DFT results

CdZnGe2P4 (space group I-4, #82), (100)-oriented surface, 2 P termination above CdZnGe2, from the bulk band edges by HSE06 → surface ionization energy 5.56 eV
BaSrHfSnO6 (space group F-43m, #216), (100)-oriented surface, BaSrO2 termination above HfSnO4, from the bulk band edges by r2SCAN → surface ionization energy 4.41 eV
PbBiOF3 (space group P4/nmm, #129), (102)-oriented surface by r2SCAN → surface ionization energy 6.42 eV
PrZnSbO (space group P4/nmm, #129), (101)-oriented surface, Sb termination above ZnO, from the bulk band edges by r2SCAN (remark: 4f levels left out) → surface ionization energy 4.37 eV
6H-Ba3Cr2WO9 (space group P6_3/mmc, #194), (10-10)-oriented surface, 2 O termination above Ba2Cr2O2, from the bulk band edges by r2SCAN+U → surface ionization energy 4.33 eV
BaCuTaS4 (space group P2_1/m, #11), (111)-oriented surface, CuS termination above S and S, from the bulk band edges by HSE06 → surface ionization energy 5.86 eV
MgZn2F6 (space group P42/mnm), (100) surface, ending in 3 F over MgZn2, from the bulk band edges by HSE06 → surface ionization energy 10.72 eV
BaNd2NiO5 (space group Immm, #71), (010)-oriented surface, 2 O termination above BaNd2NiO, from the bulk band edges by HSE06 (remark: 4f levels left out) → surface ionization energy 6.05 eV
MgZn4S4Se (space group Imm2), (100) surface, 5.8 Å film by HSEsol → surface ionization energy 6.31 eV
Cu2MgSnTe4 (space group I-4, #82), (110)-oriented surface, half a layer of Te termination above CuMg, from the bulk band edges by r2SCAN+rVV10 → surface ionization energy 5.27 eV
Ga2Al3P3Sb2 (space group Imm2, #44), (100)-oriented surface, 8.1 Å thick film by PBEsol → surface ionization energy 5.25 eV
CsIn8As7Te2 (space group P-4m2, #115), (001)-oriented surface by r2SCAN → surface ionization energy 1.82 eV
InAl2P2As (space group I-4m2, #119), (100)-oriented surface, 6.0 Å thick film by HISS → surface ionization energy 6.06 eV
Bi2InS4Cl (space group C2/m, #12), (20-3)-oriented surface, S termination above half a layer of Cl, S and Bi, from the bulk band edges by r2SCAN+rVV10 → surface ionization energy 7.00 eV
Nb2RuPtSn2 (space group I-42d, #122), (101)-oriented surface, NbSn termination above Pt, NbSn and Ru, from the bulk band edges by r2SCAN → surface ionization energy 4.70 eV
BaPt4As6 (space group C2/c), (110) surface, ending in half a plane of Pt over Pt, from the bulk band edges by r2SCAN → surface ionization energy 4.87 eV